Simulation summary

[r2SCAN meta-GGA] LiNbO3-type ZnTiO3: mean force-constant self-term for Zn = 137 N/m, mean force-constant self-term for Ti = 353 N/m, mean force-constant self-term for O = 201 N/m
[r2SCAN+rVV10] Sr4As2O (I4/mmm): mean force-constant self-term for Sr = 82 N/m, mean force-constant self-term for As = 67 N/m, mean force-constant self-term for O = 112 N/m
[r2SCAN meta-GGA] β-Ca(BH4)2 (P4_2/m): mean force-constant self-term for Ca = 75 N/m, mean force-constant self-term for B = 510 N/m, mean force-constant self-term for H = 144 N/m
[r2SCAN+rVV10] MgGa2Te2Se2 (P1): mean force-constant self-term for Mg = 87 N/m, mean force-constant self-term for Ga = 141 N/m, mean force-constant self-term for Te = 114 N/m, mean force-constant self-term for Se = 119 N/m
[r2SCAN meta-GGA] Rb2KYF6 (P2_1/c): mean force-constant self-term for Rb = 36 N/m, mean force-constant self-term for K = 57 N/m, mean force-constant self-term for Y = 302 N/m, mean force-constant self-term for F = 73 N/m
[r2SCAN+rVV10] GaAlSbAs (R3m): mean force-constant self-term for Ga = 122 N/m, mean force-constant self-term for Al = 164 N/m, mean force-constant self-term for Sb = 169 N/m, mean force-constant self-term for As = 149 N/m
[r2SCAN+U] CaFe2Si4O12 (C2): mean force-constant self-term for Ca = 143 N/m, mean force-constant self-term for Fe = 270 N/m, mean force-constant self-term for Si = 720 N/m, mean force-constant self-term for O = 329 N/m
[r2SCAN meta-GGA] ordered Hf0.25Zr0.75O2 (P-1): mean force-constant self-term for Hf = 366 N/m, mean force-constant self-term for Zr = 361 N/m, mean force-constant self-term for O = 217 N/m